Q: What does r2SCAN give for IrMgCa (space group P-62m)?
A: The λ at the reflectance dip is 460 nm and the R at the reflectance dip is 50 %.

Q: What does MACE-MPA-0 (machine-learned potential) give for BeMgSi2As4 (space group I-4) (-3% equibiaxial strain in (001), other strain components zero)?
A: The strain energy is 19.98 meV/atom and the mean biaxial stress (tension positive) is -5.137 GPa.

Task: estimate the r2SCAN result for PtPd12Mn3 (space group P4/mmm).
Answer: plasma frequency ωp 5.05 eV, square root of the mean-square Fermi velocity 4.09 ×10⁵ m/s, electrical resistivity times electron MFP 10.6 ×10⁻¹⁶ Ω m², minimum plasma frequency 4.69 eV, ωp,max 5.23 eV and figure of merit ρλ along the optimal transport axis 9.62 ×10⁻¹⁶ Ω m²

Task: estimate the PBEsol + SOC result for MoW3 (space group I4/mmm).
Answer: a-axis plasma energy 7.1 eV and plasma energy along the c axis 6.7 eV

Task: estimate the r2SCAN result for ZnRu5Nb4 (space group P4/mmm).
Answer: interband part of Im ε(ω) at a photon energy of 0.5 eV 78, interband part of Im ε(ω) at a photon energy of 0.75 eV 55, interband part of Im ε(ω) at a photon energy of 1 eV 32, interband part of Im ε(ω) at a photon energy of 1.25 eV 26, interband part of Im ε(ω) at a photon energy of 1.5 eV 26 and interband part of Im ε(ω) at a photon energy of 2 eV 31

Task: estimate the r2SCAN result for BaAu2P4 (space group Fddd).
Answer: mean Ba on-site force constant 37 N/m, mean Au on-site force constant 128 N/m and mean P on-site force constant 189 N/m

Q: What does r2SCAN give for Zn8IrSc3 (space group R3m)?
A: The interband part of Im ε(ω) at a photon energy of 3 eV is 15 and the interband part of Im ε(ω) at a photon energy of 5 eV is 11.

Task: estimate the mTASK result for RbPtO6I (space group P312) (remark: doubtful).
Answer: me* 1.87 m_0